First-principles data

Ti$_{4}$N$_{5}$ in I4/m, tetragonal, (001) surface, top layer Ti$_{4}$N$_{5}$, then Ti$_{4}$N$_{5}$ by r²SCAN → outward shift δz of outer Ti atoms with respect to mid-slab -0.11 Å
cubic GeV$_{4}$S$_{8}$, (110) surface, top layer S, then a half-occupied layer of S and V by r²SCAN → outward shift δz of outer S atoms with respect to mid-slab -0.12 Å
AuMn$_{2}$ in I4/mmm, tetragonal, (001) surface, top layer a half-occupied layer of Au, then Mn by r²SCAN → outward shift δz of outer Au atoms with respect to mid-slab -0.19 Å
HoAuPb in F-43m, (100) surface, ending in half a plane of Au over HoPb by r²SCAN → outward shift δz of outer Au atoms with respect to mid-slab -0.51 Å
AlMnSm$_{3}$S$_{7}$ in P6$_{3}$, hexagonal, (11-20) surface, top layer Sm, then SmS$_{2}$ by r²SCAN → outward shift δz of outer Sm atoms with respect to mid-slab -0.44 Å
2H-FeCuO$_{2}$ in P6$_{3}$/mmc, hexagonal, (10-10) surface, top layer CuO$_{2}$, then 2 Fe by r2SCAN+U → outward shift δz of outer O atoms with respect to mid-slab -0.07 Å, outward shift δz of outer Cu atoms with respect to mid-slab -0.13 Å
IrVSi in Pnma, orthorhombic, (001) surface, top layer V, then Si by r²SCAN → outward shift δz of outer V atoms with respect to mid-slab -0.21 Å
AlPdTm in Pnma, orthorhombic, (001) surface, top layer Tm, then Pd by r²SCAN → outward shift δz of outer Tm atoms with respect to mid-slab -0.12 Å
Ba$_{3}$P$_{3}$N$_{7}$ in P2/c, monoclinic, (100) surface, top layer a half-occupied layer of Ba, then N by r²SCAN → outward shift δz of outer Ba atoms with respect to mid-slab -0.31 Å
SnCu$_{4}$Mn in F-43m, cubic, (110) surface, top layer a half-occupied layer of Cu, then MnCu$_{2}$Sn by r²SCAN → outward shift δz of outer Cu atoms with respect to mid-slab -0.26 Å
Cr$_{2}$BaAs$_{2}$ in I4/mmm, tetragonal, (001) surface, top layer a half-occupied layer of Ba, then As by r²SCAN → outward shift δz of outer Ba atoms with respect to mid-slab -0.46 Å
GaIn$_{3}$Rh$_{4}$ in P4/mmm, tetragonal, (104) surface, top layer GaIn3Rh4, then GaIn3Rh4 by r²SCAN → outward shift δz of outer Ga atoms with respect to mid-slab -0.11 Å
ZnCo$_{8}$ in I4/mmm, tetragonal, (301) surface, top layer ZnCo8, then ZnCo8 by r²SCAN → outward shift δz of outer Co atoms with respect to mid-slab -0.08 Å, outward shift δz of outer Zn atoms with respect to mid-slab 0.27 Å
BaSi$_{2}$ in P6/mmm, hexagonal, (10-11) surface, top layer Si, then Ba by r²SCAN → outward shift δz of outer Si atoms with respect to mid-slab -0.08 Å
Na2TiCl4 in Pbam, (110) surface, ending in Na over Cl by r2SCAN+U → outward shift δz of outer Na atoms with respect to mid-slab -0.50 Å
Nb$_{2}$Sn$_{2}$O$_{7}$ in C2/m, monoclinic, (001) surface, top layer a half-occupied layer of Sn, then O by r²SCAN → outward shift δz of outer Sn atoms with respect to mid-slab -0.30 Å
La2Y3Pd2 in C2/m, (001) surface, ending in Y over Pd by r²SCAN → outward shift δz of outer Y atoms with respect to mid-slab -0.28 Å
Bi$_{4}$Ti$_{4}$Hf in I4/m, tetragonal, (100) surface, top layer Bi, then Ti by r²SCAN → outward shift δz of outer Bi atoms with respect to mid-slab 0.01 Å
CuTmGe in P6$_{3}$/mmc, hexagonal, (10-10) surface, top layer CuGe, then 2 Tm by r²SCAN → outward shift δz of outer Cu atoms with respect to mid-slab -0.04 Å, outward shift δz of outer Ge atoms with respect to mid-slab 0.02 Å
AlB2-type YbB$_{2}$, (10-11) surface, top layer B, then Yb by r²SCAN → outward shift δz of outer B atoms with respect to mid-slab -0.31 Å
AlRh$_{2}$Sc in Fm-3m, cubic, (110) surface, top layer AlRh2Sc, then AlRh2Sc by r²SCAN → outward shift δz of outer Rh atoms with respect to mid-slab -0.13 Å, outward shift δz of outer Sc atoms with respect to mid-slab 0.13 Å, outward shift δz of outer Al atoms with respect to mid-slab -0.01 Å
Mo3Al8 in C2/m, (113) surface, ending in Mo over MoAl8 by r²SCAN → outward shift δz of outer Mo atoms with respect to mid-slab -0.58 Å
VAs in Cmcm, orthorhombic, (010) surface, top layer As, then 2 V by r²SCAN → outward shift δz of outer As atoms with respect to mid-slab 0.02 Å
TbZn3 in Pnma, (101) surface, ending in TbZn over Zn by r²SCAN → outward shift δz of outer Tb atoms with respect to mid-slab -0.20 Å, outward shift δz of outer Zn atoms with respect to mid-slab 0.02 Å
Zn$_{20}$Fe$_{2}$Zr in Fd-3m, cubic, (100) surface, top layer a half-occupied layer of Fe$_{2}$Zn$_{2}$, then Zn by r²SCAN → outward shift δz of outer Fe atoms with respect to mid-slab -0.08 Å, outward shift δz of outer Zn atoms with respect to mid-slab -0.42 Å
Wadsley–Roth Nb$_{9}$O$_{25}$P in I-4, tetragonal, (120) surface, top layer O, then O, O, O and O by r²SCAN → outward shift δz of outer O atoms with respect to mid-slab 0.14 Å
ThSb in Fm-3m, (111) surface, ending in half a plane of Th over Sb by r2SCAN+rVV10 → outward shift δz of outer Th atoms with respect to mid-slab -0.59 Å
BaLaCuO3 in Cmcm, (010) surface, ending in Ba over CuO2 by r²SCAN → outward shift δz of outer Ba atoms with respect to mid-slab -0.12 Å
Ga$_{4}$Pt$_{3}$La in P4/mmm, tetragonal, (102) surface, top layer Ga, then PtGa by r²SCAN → outward shift δz of outer Ga atoms with respect to mid-slab -0.17 Å
orthorhombic PbCsBr$_{3}$, (001) surface, top layer a half-occupied layer of Br, then Pb by r2SCAN+rVV10 → outward shift δz of outer Br atoms with respect to mid-slab -0.18 Å
FeLa$_{3}$O$_{7}$ in Cmcm, orthorhombic, (101) surface, top layer a half-occupied layer of O, then O and O by r²SCAN → outward shift δz of outer O atoms with respect to mid-slab -0.25 Å
Co$_{3}$Si$_{4}$ in C2/m, monoclinic, (010) surface, top layer Co$_{3}$Si$_{4}$, then Co$_{3}$Si$_{4}$ by r²SCAN → outward shift δz of outer Co atoms with respect to mid-slab 0.02 Å